Simulation summary

r²SCAN gives Y3LuGa4 [Cm] a unit-cell volume of 374.9 Å³ and a number of atoms in the cell of 16.